Simulation summary

r2SCAN run on Ca4TiTa3N8 in R-3m finished: DOS at EF with SOC = 0.30 per eV per atom, binding energy per atom relative to free atoms (SOC included) = 6.11 eV/atom
r2SCAN run on CeIrGaH in P4/nmm finished: DOS at EF with SOC = 0.66 per eV per atom
r2SCAN+rVV10 run on ZnAlSn2As4 in I-42m finished: DOS at EF with SOC = 0.31 per eV per atom
r2SCAN+rVV10 run on TiSnSe4 in C2/m finished: DOS at EF with SOC = 0.25 per eV per atom
r2SCAN run on TaMn2 Laves phase finished: DOS at EF with SOC = 0.78 per eV per atom, binding energy per atom relative to free atoms (SOC included) = 4.76 eV/atom
r2SCAN run on HfIrPt2 in P4/mmm finished: DOS at EF with SOC = 0.65 per eV per atom, binding energy per atom relative to free atoms (SOC included) = 6.68 eV/atom
r2SCAN+rVV10 run on Ba2HgBi2 in Cmc21 finished: DOS at EF with SOC = 0.02 per eV per atom
r2SCAN run on PaCoP in P-3m1 finished: DOS at EF with SOC = 0.63 per eV per atom
r2SCAN run on Hf6Zr2Fe in P-62m finished: DOS at EF with SOC = 1.17 per eV per atom, binding energy per atom relative to free atoms (SOC included) = 5.72 eV/atom
r2SCAN run on Pt3AuB in C2/m finished: DOS at EF with SOC = 0.34 per eV per atom
r2SCAN run on Nb2Co3Pt4 in C2/m finished: DOS at EF with SOC = 0.46 per eV per atom, binding energy per atom relative to free atoms (SOC included) = 5.68 eV/atom
r2SCAN run on Pt6TlSn in P4/mmm finished: DOS at EF with SOC = 0.46 per eV per atom
r2SCAN+rVV10 run on Eu2GaI in P21/m finished: DOS at EF with SOC = 0.85 per eV per atom
r2SCAN run on Pd6ZnSb2 in P-62m finished: DOS at EF with SOC = 0.31 per eV per atom
r2SCAN run on CaMg2Ir in Pnma finished: DOS at EF with SOC = 0.41 per eV per atom, binding energy per atom relative to free atoms (SOC included) = 3.35 eV/atom
r2SCAN+U run on Ac3Ni2ScO9 in P-3m1 finished: DOS at EF with SOC = 0.05 per eV per atom
r2SCAN+U run on NiIrAsO6 in P-31c finished: DOS at EF with SOC = 0.11 per eV per atom
r2SCAN run on LaInSn6 in P4/mmm finished: DOS at EF with SOC = 0.41 per eV per atom
r2SCAN run on ScZr3Sn2C2 in P3m1 finished: DOS at EF with SOC = 0.36 per eV per atom
r2SCAN run on YMg2Pt4Al in R-3m finished: DOS at EF with SOC = 0.37 per eV per atom, binding energy per atom relative to free atoms (SOC included) = 4.94 eV/atom
r2SCAN run on Cu4AuSb in F-43m finished: DOS at EF with SOC = 0.20 per eV per atom
r2SCAN run on Ta5Mn in Cmmm finished: DOS at EF with SOC = 0.98 per eV per atom, binding energy per atom relative to free atoms (SOC included) = 6.77 eV/atom
r2SCAN run on Hf5Co3 in P63/mcm finished: DOS at EF with SOC = 0.77 per eV per atom, binding energy per atom relative to free atoms (SOC included) = 5.69 eV/atom
r2SCAN run on VAu3Al in P-1 finished: DOS at EF with SOC = 0.39 per eV per atom
r2SCAN+rVV10 run on CsEuHgSe3 in Cmcm finished: DOS at EF with SOC = 0.51 per eV per atom
r2SCAN run on Ba3Pb2PaO9 in P-3m1 finished: DOS at EF with SOC = 0.13 per eV per atom
r2SCAN run on Sc4GePTe2 in P2/m finished: DOS at EF with SOC = 0.33 per eV per atom
r2SCAN run on HfPd6Al in P4/mmm finished: DOS at EF with SOC = 0.32 per eV per atom
r2SCAN run on LaAuIn2 in I4/mmm finished: DOS at EF with SOC = 0.47 per eV per atom
r2SCAN run on Pt5SiAs in P4/mmm finished: DOS at EF with SOC = 0.55 per eV per atom
r2SCAN+rVV10 run on AuTa2Se6 in C2/m finished: DOS at EF with SOC = 0.31 per eV per atom
r2SCAN run on ScPd4Au5 in P-1 finished: DOS at EF with SOC = 0.31 per eV per atom